Compound; Symmetry; System; Functional; Seebeck coefficient S at T = 900 K and doping concentration 1e+18 cm⁻³ [uV/K]; Seebeck coefficient S at T = 900 K and doping concentration 1e+19 cm⁻³ [uV/K]; Seebeck coefficient S at T = 900 K and doping concentration 1e+20 cm⁻³ [uV/K]; Seebeck coefficient S at T = 900 K and doping concentration 1e+21 cm⁻³ [uV/K]
Li2BaMg(PO4)2; P-3; holes; HSE06 with spin–orbit coupling; 864; 665; 467; 268